Calculated properties

- La10MgGa9O30 (P-1): DFT-r2SCAN conventional cell volume 592.0 Å³, number of atoms in the cell 50
- CaNiN (P42/mmc): DFT-r2SCAN volume of the conventional unit cell (Z = 2) 87.48 Å³, volume per atom 14.58 Å³
- lithium gadolinium tungstate (LiGdW<sub>2</sub>O<sub>8</sub>) (P2/c): DFT-HSE06 cell volume V 283.7 Å³, number of atoms in the cell 24
- KCs<sub>2</sub>HS<sub>2</sub>O<sub>8</sub> (C2/m): MACE-MPA-0 (machine-learned potential) unit cell volume 505.3 Å³, number of atoms in the cell 28
- SnBr2 (C2/m): r2SCAN+rVV10 cell volume V (Z = 6) 561.8 Å³
- fluorite CdF2 (Fm-3m): PET-OMAD-S+D3(BJ) (machine-learned potential) unit cell volume (Z = 4) 154.1 Å³, volume per atom 12.84 Å³
- AlRu<sub>2</sub>Si (P4/mmm): PET-OMAD-S (machine-learned potential) volume of the conventional unit cell 50.54 Å³, number of atoms in the cell 4
- Hg<sub>3</sub>CdS<sub>3</sub>Se (Amm2): DFT-PBE unit-cell volume 441.2 Å³, number of formula units Z 2
- GaInO<sub>2</sub> (R32): DFT-r2SCAN volume of the conventional unit cell (hexagonal axes, 24 atoms) 355.7 Å³, volume per atom 14.82 Å³
- antifluorite diberyllium boride: r2SCAN0 conventional cell volume (12 atoms) 94.92 Å³, volume per atom 7.910 Å³
- Sc<sub>3</sub>SiTe<sub>2</sub> (Immm): DFT-r2SCAN volume of the unit cell (Z = 2) 287.2 Å³, volume per atom 23.93 Å³
- YMg<sub>2</sub> (P6<sub>3</sub>/mmc): WC cell volume V (6 atoms) 155.6 Å³